Computed values

Task: estimate the r2SCAN result for Ho2SbO2 (space group I4/mmm).
Answer: unit cell volume 191.7 Å³ and number of formula units Z 2

Q: What does r2SCAN give for Mg2ZnTeO6 (space group R3)?
A: The unit cell volume (hexagonal axes, 30 atoms) is 320.4 Å³ and the volume per atom is 10.68 Å³.

Q: What does PBE give for WSe3 (space group P4/nmm) (remark: doubtful: it relaxed to a cell whose proportions differ from the given one's by over 8%)?
A: The cell volume V is 304.2 Å³ and the number of atoms in the cell is 8.

Q: What does PBEsol give for Nb2TaAu2 (space group I4/mmm)?
A: The unit cell volume is 172.6 Å³, the number of formula units Z is 2 and the volume per atom is 17.26 Å³.

Task: estimate the MS1 result for TaWCN (space group P-6m2).
Answer: volume of the unit cell (Z = 2) 85.13 Å³ and volume per atom 10.64 Å³

Task: estimate the OFR2 result for the Ta-Mo-W-Al compound TaMoWAl (space group I4/mmm).
Answer: volume of the unit cell 256.4 Å³ and number of atoms in the cell 16

Q: What does MS2 give for zinc-blende ZnSe?
A: The volume of the conventional unit cell (8 atoms) is 179.8 Å³ and the volume per atom is 22.47 Å³.

Q: What does r2SCAN+rVV10 give for SrGe2I5Br (space group Cm)?
A: The cell volume V (18 atoms) is 691.8 Å³.

Task: estimate the r2SCAN result for V2BeB3 (vanadium beryllium boride) (space group P63/mmc).
Answer: unit cell volume 96.72 Å³ and number of atoms in the cell 12

Q: What does r2SCAN+rVV10 give for CsLiMgS2 (cesium lithium magnesium sulfide) (space group C2/m)?
A: The volume of the conventional unit cell (20 atoms) is 493.6 Å³.

Q: What does LDA give for the Sc-Ru-Pd compound Sc6Ru3Pd2 (space group Immm)?
A: The volume of the conventional unit cell is 375.5 Å³, the number of formula units Z is 2 and the volume per atom is 17.07 Å³.

Q: What does r2SCAN give for the Ca-Au-Ga compound Ca5Au2Ga2 (space group Cmce)?
A: The unit cell volume (Z = 4) is 974.2 Å³ and the volume per atom is 27.06 Å³.

Task: estimate the mBEEF result for Ta2Nb5 (space group C2/m).
Answer: unit-cell volume 244.4 Å³, number of formula units Z 2 and volume per atom 17.46 Å³

Q: What does PBEsol give for PbGe2SeTe2 (space group P3m1)?
A: The unit cell volume is 161.3 Å³ and the number of formula units Z is 1.

Q: What does PBEsol give for PdInF6 (palladium indium fluoride) (space group P21/c)?
A: The cell volume V (16 atoms) is 227.0 Å³.

Q: What does r2SCAN give for zirconium dodecaboride (space group Fm-3m)?
A: The cell volume (52 atoms) is 404.0 Å³.